Simulation summary

tetragonal Sc-Rh-Zn compound Sc₂RhZn (P4/mmm) / r2SCAN meta-GGA (remark: doubtful) / Fermi velocity averaged over the Fermi surface: 4.316 10⁵ m/s
L12-ordered Pt₃Cr, +1.5% biaxial (001) strain at constant perpendicular cell length / BEEF-vdW (remark: doubtful) / Fermi velocity averaged over the Fermi surface: 2.681 10⁵ m/s
TiRuNiZn (Pmmm), on the lattice of ScRuNiZn / rSCAN / Fermi velocity averaged over the Fermi surface: 3.397 10⁵ m/s / maximum site-projected spin moment: 0.000 μ_B
tetragonal V₂CuSi (vanadium copper silicide) (P4/mmm), with the lattice vectors of V₂CuAl / r2SCAN meta-GGA (remark: doubtful) / Fermi velocity averaged over the Fermi surface: 3.928 10⁵ m/s